Simulation summary

ThTe(110) [Pm3̄m]/Mg₂V₂O₇(001) [P1̄] by r2SCAN+rVV10 with HSE06 band edges (remark: this method failed a lab check: a barrier's change between two metals on one substrate) → electron barrier 0.33 eV, hole barrier 3.89 eV
amorphous Hf0.8La0.2O1.38N0.35 on GaN by r2SCAN with hybrid band edges (remark: a learned potential made the glass; this method failed a lab check: barrier for electrons) → electron barrier 1.48 eV
AuGa₂ deposited on BAs(110) by r2SCAN with HSE06 band edges (remark: this method failed a lab check: a barrier's change between two contacts on one III–V crystal; this method failed a lab check: a barrier's change between two nitrides or other such compounds on Si or Ge) → electron barrier 1.60 eV, hole barrier 0.163 eV
Fm-3m HfN(100) on I-42d CuAlTe2(001) by r2SCAN+rVV10 with HSE06 band edges (remark: this method failed a lab check: a barrier's change between two metals on one substrate) → electron barrier 1.83 eV, hole barrier 0.28 eV
V(110) [Im3̄m]/LiAlGe(110) [F4̄3m] by r2SCAN+rVV10 with HSE06 band edges (remark: this method failed a lab check: a barrier's change between two metals on one substrate) → electron barrier 0.06 eV, hole barrier 0.27 eV
ZrTe₂(0001) [P3̄m1]/CaZn₂P₂(0001) [P3̄m1] by r2SCAN+rVV10 with HSE06 band edges (remark: this method failed a lab check: a barrier's change between two metals on one substrate) → electron barrier 1.47 eV, hole barrier 0.0231 eV
Au(100) [Fm3̄m]/IrAs₃(100) [Im3̄] by r2SCAN+rVV10 with HSE06 band edges (remark: this method failed a lab check: a barrier's change between two metals on one substrate) → electron barrier 1.12 eV, hole barrier -0.389 eV
Pt₂Si deposited on β-Ga₂O₃(001) by r2SCAN with HSE06 band edges (remark: this method failed its lab check) → electron barrier 1.16 eV, hole barrier 3.03 eV
monolayer SnSe2 on Al(111) by r2SCAN+rVV10 with HSE06 band edges (remark: the sheet didn't stay whole; this method failed a lab check: a barrier's change between two contacts, against spectra) → electron barrier 0.560 eV, hole barrier 0.875 eV
MgAu deposited on InAs(110) by r2SCAN with HSE06 band edges (remark: this method failed its lab check) → electron barrier -0.27 eV, hole barrier 0.52 eV
Pt(100) [Fm3̄m]/LiH(100) [Fm3̄m] by r2SCAN+rVV10 with HSE06 band edges (remark: this method failed a lab check: a barrier's change between two metals on one substrate) → electron barrier 0.373 eV, hole barrier 3.59 eV
Rh(111)/InTaO₄(010) (wolframite type) by r2SCAN+rVV10 with HSE06 band edges → electron barrier 2.05 eV
Re(101̄0) [P6₃/mmc]/TiO₂(101) [P4₂/mnm] by r2SCAN+rVV10 with HSE06 band edges (remark: this method failed a lab check: a barrier's change between two metals on one substrate) → electron barrier 0.625 eV, hole barrier 2.75 eV
Hf₅Si₃ deposited on Si(110), with Bi segregated at the interface by r2SCAN with HSE06 band edges (remark: this method failed its lab check) → electron barrier 0.60 eV, hole barrier 0.52 eV
Ta₃Sn deposited on SiGe(001) by r2SCAN with HSE06 band edges (remark: this method failed its lab check) → electron barrier 0.79 eV, hole barrier 0.25 eV
Zr₂InN(0001) [P6₃/mmc]/BaS₃(001) [P4̄2₁m] by r2SCAN+rVV10 with HSE06 band edges (remark: this method failed a lab check: a barrier's change between two metals on one substrate) → electron barrier 0.309 eV, hole barrier 2.14 eV
Fm-3m Rh(110) on I41/amd TbPO4(100) by r2SCAN+rVV10 with HSE06 band edges (remark: this method failed a lab check: a barrier's change between two metals on one substrate; 4f levels left out) → electron barrier 3.71 eV, hole barrier 4.20 eV
Pt(110)/monolayer GeS contact by r2SCAN+rVV10 with HSE06 band edges (remark: the sheet didn't stay whole; this method failed a lab check: a barrier's change between two contacts, against spectra) → electron barrier 1.001 eV, hole barrier 1.399 eV
Mg2Er on 3C-SiC(001) by r2SCAN with HSE06 band edges (remark: this method failed its lab check; 4f levels left out) → electron barrier 0.17 eV, hole barrier 2.05 eV
ErSb deposited on Si(001) by r2SCAN with HSE06 band edges (remark: this method failed a lab check: a barrier's change between two nitrides or other such compounds on Si or Ge; 4f levels left out) → electron barrier 0.448 eV, hole barrier 0.671 eV
YTe on SiGe(110) by r2SCAN with HSE06 band edges (remark: this method failed its lab check) → electron barrier 0.80 eV, hole barrier 0.24 eV
Ni₃Si(111) [Pm3̄m]/CaSnO₃(0001) [R3̄] by r2SCAN+rVV10 with HSE06 band edges (remark: this method failed a lab check: a barrier's change between two metals on one substrate) → electron barrier 2.96 eV, hole barrier 1.84 eV
YSi deposited on GaAs(001) by r2SCAN with HSE06 band edges (remark: this method failed a lab check: a barrier's change between two contacts on one III–V crystal; this method failed a lab check: a barrier's change between two nitrides or other such compounds on Si or Ge) → electron barrier 0.326 eV, hole barrier 0.900 eV
EuSi₂ deposited on Si(001) by r2SCAN with HSE06 band edges → electron barrier 0.505 eV, hole barrier 0.614 eV
Ti₃Pt deposited on CdS(0001̄) by r2SCAN with HSE06 band edges (remark: this method failed its lab check) → electron barrier 1.12 eV, hole barrier 1.05 eV
ZrB₂(101̄1) [P6/mmm]/Sc₂O₂S(0001) [P6₃/mmc] by r2SCAN+rVV10 with HSE06 band edges (remark: this method failed a lab check: a barrier's change between two metals on one substrate) → electron barrier 0.688 eV, hole barrier 2.55 eV
ZrGe deposited on Si(111) by r2SCAN with HSE06 band edges → electron barrier 0.24 eV, hole barrier 0.87 eV
Pt₃Si(110) [C2/m]/MoTe₂(0001) [P6₃/mmc] by r2SCAN+rVV10 with HSE06 band edges (remark: this method failed a lab check: a barrier's change between two metals on one substrate) → electron barrier 0.47 eV, hole barrier 0.74 eV
W(110) on ZnF2(100) (rutile structure) by r2SCAN+rVV10 with HSE06 band edges (remark: the interface didn't stay intact) → electron barrier 1.50 eV
Ir(111) [Fm3̄m]/SiO₂(100) [I4̄2d] by r2SCAN+rVV10 with HSE06 band edges (remark: this method failed a lab check: a barrier's change between two metals on one substrate) → electron barrier 3.77 eV, hole barrier 4.05 eV
amorphous Hf₀.₈Mg₀.₂O₁.₈/GaN by r2SCAN with hybrid band edges (remark: a learned potential made the glass; this method failed a lab check: barrier for electrons) → electron barrier 1.969 eV
TaRh₃ deposited on Ge(110) by r2SCAN with HSE06 band edges (remark: this method failed its lab check) → electron barrier 0.57 eV, hole barrier 0.09 eV